r2SCAN predicts that InN₂Ti (P3, No. 143) has a unit cell volume of 1026 Å³ and a number of atoms in the cell of 80.
PET-OMAD-S (machine-learned potential) gives ordered Ge₀.₅SiSn₀.₅C (Cm, No. 8) a unit cell volume of 180.0 Å³ and a number of atoms in the cell of 12.
PBEsol+D3(BJ) predicts that CdI2-type SiS2 (P-3m1) has a unit cell volume of 50.40 Å³, a number of formula units Z of 1 and a volume per atom of 16.80 Å³.
r2SCAN gives BCo₈P₃Pt₁₆ (P4/mmm, No. 123) a unit cell volume (Z = 1) of 393.4 Å³.